alpha-quartz SiO2 (P3221), holes
functional: HSE06 + SOC
S (600 K, doping 1e+18 cm⁻³): 854 μV K⁻¹
S (600 K, doping 1e+19 cm⁻³): 656 μV K⁻¹
S (600 K, doping 1e+20 cm⁻³): 457 μV K⁻¹
S (600 K, doping 1e+21 cm⁻³): 258 μV K⁻¹

Ag$_2$La$_2$O$_2$TeSe (P4mm, no. 99)
functional: r²SCAN
Froehlich coupling parameter of the electron polaron: 1.07
polaron binding energy for electrons: 36 meV
electron polaron effective mass: 0.37 m0
valence-band Fröhlich constant: 1.64
E$_b$ (hole polaron): 57 meV
hole polaron effective mass: 0.80 m0

Sc2HfZr4 (R3m)
functional: r²SCAN
G-modulus: 43.9 GPa
Young modulus: 112 GPa
Poisson coefficient: 0.28
volumetric mass density: 6.36 g cm⁻³
bulk modulus B: 82.9 GPa
A$_U$: 0.07

orthorhombic BeSiN$_2$, antisite Si on the N sublattice, 4a site at (0.08, 0.62, 0.37)
functional: r2SCAN with HSE06 band edges
remark: further charges may be stable
(0/-1) level relative to the valence band maximum: 3.90 eV
(0/-1) level's depth below the conduction band minimum: 2.60 eV

ScPtZn (Cmcm)
functional: r²SCAN
volume per atom: 17.1 Å³/atom

Ba3Rh2O9 (R-3c)
functional: r²SCAN
avg. spin mag. moment per Rh (own + induced): 2.7 μB

AgV2(P2O7)2 (P-1)
functional: r2SCAN+U
elastic tensor component C$_{44}$: 63.6 GPa
elastic tensor component C$_{55}$: 59.5 GPa
elastic tensor component C$_{66}$: 35.3 GPa
elastic tensor component C$_{14}$: 15.0 GPa
elastic tensor component C$_{15}$: 20.4 GPa
elastic tensor component C$_{16}$: -8.2 GPa

ScGa$_2$ intermetallic (P6/mmm, no. 191)
functional: r²SCAN
mean Bader effective charge Q$_B$ of Sc: 1.41 e
mean Bader effective charge Q$_B$ of Ga: -0.71 e

Ag(001) on Pb-ended PbTiO3(100) (tetragonal perovskite structure)
functional: r2SCAN+rVV10 with HSE06 band edges
n-SBH: 1.35 eV

lithium manganese oxide Li$_5$Mn$_6$O$_{12}$ (P1, no. 1), neutral vacant O site, oxygen-rich environment
functional: r2SCAN+U
ΔE$_f$: 2.92 eV

rubidium lanthanum fluoride Rb$_2$LaF$_6$ (P$\bar{6}$2m, no. 189)
functional: r²SCAN
principal EFG component V$_{zz}$ at the Rb site: 5.00 ×10²¹ V/m²
η$_Q$(Rb): 0.00
modulus of the rubidium nuclear quadrupole coupling e²Qq/h: 16.1 MHz
highest pure quadrupole resonance frequency of rubidium: 8.06 MHz
principal EFG component V$_{zz}$ at the La site: -5.85 ×10²¹ V/m²
η$_Q$(La): 0.00

strontium calcium aluminum oxide Sr$_2$CaAlO (P4/mmm, no. 123)
functional: r2SCAN+rVV10
elastic tensor component C$_{11}$: 73.9 GPa
elastic tensor component C$_{12}$: 23.8 GPa
elastic tensor component C$_{13}$: 34.5 GPa
elastic tensor component C$_{33}$: 92.4 GPa
elastic tensor component C$_{44}$: 40.2 GPa
elastic tensor component C$_{66}$: 31.9 GPa

CuSr$_2$SbO$_6$ (I4/m, no. 87)
functional: r2SCAN+U
total magnetic moment per atom: 0.00 Bohr magnetons per atom

thorium ruthenium boride ThRu$_2$B$_2$ (Fddd, no. 70)
functional: r²SCAN
interband ε$_2$ at 3 eV: 19
interband ε$_2$ at 5 eV: 10

manganese fluoride MnF$_3$ (P321, no. 150)
functional: r2SCAN+U
minimum Mn–F interatomic distance: 1.81 Å

C6Br4O6Ru2 (C2/m), at 1 GPa
functional: PET-OMat-S+D3(BJ) (machine-learned potential)
remark: without LO-TO splitting
highest optical phonon frequency at Γ: 2131 cm-1

FeAsO$_4$ (P$\bar{1}$, no. 2)
functional: r2SCAN+U
E(VB) − E(VB−1) in the spin channel of the valence-band maximum: 0.00 eV

Mg2SnSiP4 (I-4), Sn on Mg's site, site 2a at 0 0 0
functional: HSE
remark: further charges may be stable
(+2/+1) level relative to the valence band maximum: 1.64 eV
(+2/+1) level's depth below the conduction band minimum: 0.71 eV
(+1/0) level relative to the valence band maximum: 1.81 eV
(+1/0) level's depth below the conduction band minimum: 0.53 eV

sodium bismuth protactinium selenide Na$_2$Bi$_2$PaSe$_6$ (C2/m, no. 12)
functional: r2SCAN+rVV10
mean Bader effective charge Q$_B$ of Na: 0.86 e
mean Bader effective charge Q$_B$ of Bi: 1.18 e
mean Bader effective charge Q$_B$ of Pa: 2.10 e
mean Bader effective charge Q$_B$ of Se: -1.03 e

Rh$_2$YB$_2$C (I4/mmm, no. 139)
functional: r²SCAN
G-modulus: 56.0 GPa
Young modulus: 154 GPa
Poisson coefficient: 0.38
volumetric mass density: 7.42 g cm⁻³
bulk modulus B: 214 GPa
A$_U$: 2.2

RbLi6NbO6 (R-3m, #166)
functional: r2SCAN shifted to the HSE06 gap
ordinary index n$_o$ at 589 nm (E ⊥ c): 1.89
refractive index along the c axis at 589 nm: 1.85

La$_3$Te$_2$S (P$\bar{3}$m1, no. 164)
functional: HSE
computed band-gap energy: 0.00 eV

lithium strontium bromide Li$_2$SrBr$_4$ (C2/m, no. 12)
functional: r2SCAN+rVV10
formation energy relative to the convex hull: 53 meV per atom
energy of cohesion: 3.57 eV per atom
volumetric mass density: 3.36 g cm⁻³

calcium nickel germanide Ca$_4$Ni$_4$Ge$_3$ (Cmcm, no. 63), (001)-oriented surface, Ca termination above Ni
functional: r²SCAN
WF: 2.78 eV

amorphous Al$_{0.7}$Hf$_{0.3}$O$_{0.967}$N$_{0.455}$
functional: r2SCAN+rVV10
remark: a learned potential made the glass
specific mass: 5.67 g cm⁻³

ZrRu3Al2 (P4/mmm)
functional: r²SCAN
product of resistivity and electron mean free path along the least favourable axis: 9.47 ×10⁻¹⁶ Ω m²

vanadium phosphide V$_2$P (Pnma, no. 62)
functional: r²SCAN
V 3d electron count per atom (filled states): 4.1
band center ε_3d − E$_F$ of occupied V states: -2.41 eV
P 3p electron count per atom (filled states): 3.7
band center ε_3p − E$_F$ of occupied P states: -5.31 eV

RhPSe (Pmn2$_1$, no. 31)
functional: r2SCAN shifted to the HSE06 gap
index of refraction along a at a wavelength of 589 nm: 5.47
real part of the refractive index for E ∥ b at 589 nm: 5.71
refractive index along the c axis at 589 nm: 5.17

Ti3MoRu4 (P4/mmm)
functional: r²SCAN
volume per atom: 14.5 Å³/atom

thallium cerium manganese selenide Tl$_4$Ce$_3$MnSe$_8$ (R$\bar{3}$m, no. 166)
functional: r2SCAN+rVV10
electronic density of states at the Fermi level N(E$_F$): 0.89 per eV per atom

palladium platinum antimonide PdPtSb (Pnma, no. 62)
functional: r²SCAN
ratio of absorption cross-section to particle volume for a small sphere suspended in water at wavelengths of 400 to 700 nm: 18 μm²/μm³
ratio of absorption cross-section to particle volume for a small sphere suspended in water at wavelengths of 700 to 1350 nm: 5.5 μm²/μm³

NbNiIr$_2$ intermetallic (P4/mmm, no. 123)
functional: r²SCAN
total magnetic moment per atom: 0.17 Bohr magnetons per atom